{"formula": "C8H6N2", "sg": "P212121", "xc": "r2SCAN+rVV10 shifted to the HSE06 gap", "photon energy at which the direct absorption coefficient reaches 1 μm⁻¹ [eV]": 3.71, "computed absorption onset relative to the band gap [eV]": 0.10, "photon energy at which the direct absorption coefficient reaches 10 μm⁻¹ [eV]": 3.89, "α at 589 nm (direct transitions only) [per μm]": 0.00, "theoretical maximum power conversion efficiency of a 0.5 μm thick solar cell from direct absorption [%]": 0.5}
{"formula": "triclinic C18H18N8Pd", "sg": "P-1", "xc": "r2SCAN+rVV10 shifted to the HSE06 gap", "photon energy at which the direct absorption coefficient reaches 1 μm⁻¹ [eV]": 3.27, "computed absorption onset relative to the band gap [eV]": 0.00, "photon energy at which the direct absorption coefficient reaches 10 μm⁻¹ [eV]": 3.36, "α at 589 nm (direct transitions only) [per μm]": 0.00, "theoretical maximum power conversion efficiency of a 0.5 μm thick solar cell from direct absorption [%]": 2.3}
{"formula": "triclinic Li7Mn5O12", "sg": "P-1", "xc": "r2SCAN+U shifted to the HSE06 gap", "photon energy at which the direct absorption coefficient reaches 1 μm⁻¹ [eV]": 2.91, "computed absorption onset relative to the band gap [eV]": 0.06, "photon energy at which the direct absorption coefficient reaches 10 μm⁻¹ [eV]": 4.36, "α at 589 nm (direct transitions only) [per μm]": 0.00, "theoretical maximum power conversion efficiency of a 0.5 μm thick solar cell from direct absorption [%]": 5.3}
{"formula": "rhombohedral KBa2Ni2F9", "sg": "R3m", "xc": "r2SCAN+U shifted to the HSE06 gap", "photon energy at which the direct absorption coefficient reaches 1 μm⁻¹ [eV]": 6.44, "computed absorption onset relative to the band gap [eV]": 0.07, "photon energy at which the direct absorption coefficient reaches 10 μm⁻¹ [eV]": 6.77, "α at 589 nm (direct transitions only) [per μm]": 0.00, "theoretical maximum power conversion efficiency of a 0.5 μm thick solar cell from direct absorption [%]": 0.0}
{"formula": "orthorhombic BaGa2Se2S2", "sg": "Cccm", "xc": "r2SCAN+rVV10 shifted to the HSE06 gap", "photon energy at which the direct absorption coefficient reaches 1 μm⁻¹ [eV]": 4.13, "computed absorption onset relative to the band gap [eV]": 0.97, "photon energy at which the direct absorption coefficient reaches 10 μm⁻¹ [eV]": 4.28, "α at 589 nm (direct transitions only) [per μm]": 0.00, "theoretical maximum power conversion efficiency of a 0.5 μm thick solar cell from direct absorption [%]": 0.0}
{"formula": "C10H18Cu2N4O10", "sg": "P-1", "xc": "r2SCAN+rVV10 shifted to the HSE06 gap", "photon energy at which the direct absorption coefficient reaches 1 μm⁻¹ [eV]": 4.12, "computed absorption onset relative to the band gap [eV]": 0.23, "photon energy at which the direct absorption coefficient reaches 10 μm⁻¹ [eV]": 5.02, "α at 589 nm (direct transitions only) [per μm]": 0.00, "theoretical maximum power conversion efficiency of a 0.5 μm thick solar cell from direct absorption [%]": 0.0}
{"formula": "trigonal NaLaHgF6", "sg": "P3", "xc": "r2SCAN shifted to the HSE06 gap", "photon energy at which the direct absorption coefficient reaches 1 μm⁻¹ [eV]": 5.79, "computed absorption onset relative to the band gap [eV]": 0.40, "photon energy at which the direct absorption coefficient reaches 10 μm⁻¹ [eV]": 6.22, "α at 589 nm (direct transitions only) [per μm]": 0.00, "theoretical maximum power conversion efficiency of a 0.5 μm thick solar cell from direct absorption [%]": 0.0}
{"formula": "trigonal Li3MoCl6", "sg": "P-31c", "xc": "r2SCAN+U shifted to the HSE06 gap", "photon energy at which the direct absorption coefficient reaches 1 μm⁻¹ [eV]": 4.18, "computed absorption onset relative to the band gap [eV]": 0.51, "photon energy at which the direct absorption coefficient reaches 10 μm⁻¹ [eV]": 5.26, "α at 589 nm (direct transitions only) [per μm]": 0.00, "theoretical maximum power conversion efficiency of a 0.5 μm thick solar cell from direct absorption [%]": 0.0}
{"formula": "La4Ti3O12", "sg": "P-1", "xc": "r2SCAN shifted to the HSE06 gap", "photon energy at which the direct absorption coefficient reaches 1 μm⁻¹ [eV]": 4.04, "computed absorption onset relative to the band gap [eV]": 0.60, "photon energy at which the direct absorption coefficient reaches 10 μm⁻¹ [eV]": 4.34, "α at 589 nm (direct transitions only) [per μm]": 0.00, "theoretical maximum power conversion efficiency of a 0.5 μm thick solar cell from direct absorption [%]": 0.2}
{"formula": "monoclinic BaZrCl6", "sg": "C2/c", "xc": "r2SCAN+rVV10 shifted to the HSE06 gap", "photon energy at which the direct absorption coefficient reaches 1 μm⁻¹ [eV]": 4.85, "computed absorption onset relative to the band gap [eV]": 0.18, "photon energy at which the direct absorption coefficient reaches 10 μm⁻¹ [eV]": 5.05, "α at 589 nm (direct transitions only) [per μm]": 0.00, "theoretical maximum power conversion efficiency of a 0.5 μm thick solar cell from direct absorption [%]": 0.0}
{"formula": "hexagonal Tb2OSeF2", "sg": "P63/m", "xc": "r2SCAN shifted to the HSE06 gap", "remark": "4f levels left out", "photon energy at which the direct absorption coefficient reaches 1 μm⁻¹ [eV]": 4.11, "computed absorption onset relative to the band gap [eV]": 0.28, "photon energy at which the direct absorption coefficient reaches 10 μm⁻¹ [eV]": 4.31, "α at 589 nm (direct transitions only) [per μm]": 0.00, "theoretical maximum power conversion efficiency of a 0.5 μm thick solar cell from direct absorption [%]": 0.0}
{"formula": "monoclinic MgN2I2", "sg": "C2/m", "xc": "r2SCAN shifted to the HSE06 gap + spin-orbit coupling", "photon energy at which the direct absorption coefficient reaches 1 μm⁻¹ [eV]": 4.80, "computed absorption onset relative to the band gap [eV]": 0.58, "photon energy at which the direct absorption coefficient reaches 10 μm⁻¹ [eV]": 5.49, "α at 589 nm (direct transitions only) [per μm]": 0.00, "theoretical maximum power conversion efficiency of a 0.5 μm thick solar cell from direct absorption [%]": 0.0}
{"formula": "C6H12N2S4", "sg": "C2/m", "xc": "r2SCAN+rVV10 shifted to the HSE06 gap", "photon energy at which the direct absorption coefficient reaches 1 μm⁻¹ [eV]": 3.55, "computed absorption onset relative to the band gap [eV]": 0.29, "photon energy at which the direct absorption coefficient reaches 10 μm⁻¹ [eV]": 3.70, "α at 589 nm (direct transitions only) [per μm]": 0.00, "theoretical maximum power conversion efficiency of a 0.5 μm thick solar cell from direct absorption [%]": 1.0}
{"formula": "GaPSe2S2", "sg": "P1", "xc": "r2SCAN+rVV10 shifted to the HSE06 gap", "photon energy at which the direct absorption coefficient reaches 1 μm⁻¹ [eV]": 3.36, "computed absorption onset relative to the band gap [eV]": 0.66, "photon energy at which the direct absorption coefficient reaches 10 μm⁻¹ [eV]": 3.77, "α at 589 nm (direct transitions only) [per μm]": 0.00, "theoretical maximum power conversion efficiency of a 0.5 μm thick solar cell from direct absorption [%]": 1.6}
{"formula": "orthorhombic Li2MnS2", "sg": "Ibam", "xc": "r2SCAN shifted to the HSE06 gap", "photon energy at which the direct absorption coefficient reaches 1 μm⁻¹ [eV]": 3.92, "computed absorption onset relative to the band gap [eV]": 0.25, "photon energy at which the direct absorption coefficient reaches 10 μm⁻¹ [eV]": 3.93, "α at 589 nm (direct transitions only) [per μm]": 0.00, "theoretical maximum power conversion efficiency of a 0.5 μm thick solar cell from direct absorption [%]": 0.1}
{"formula": "monoclinic Bi2Mo3O12 (dibismuth trimolybdenum dodecaoxide)", "sg": "P21/c", "xc": "r2SCAN shifted to the HSE06 gap", "photon energy at which the direct absorption coefficient reaches 1 μm⁻¹ [eV]": 3.71, "computed absorption onset relative to the band gap [eV]": 0.03, "photon energy at which the direct absorption coefficient reaches 10 μm⁻¹ [eV]": 4.00, "α at 589 nm (direct transitions only) [per μm]": 0.00, "theoretical maximum power conversion efficiency of a 0.5 μm thick solar cell from direct absorption [%]": 0.5}